[GGA-PBEsol] Si7C (R3) (remark: doubtful: it includes the strain energy of another functional's geometry): ΔE_mix vs. Ia3̄ Si and Ia3̄ C = 40.02 meV per atom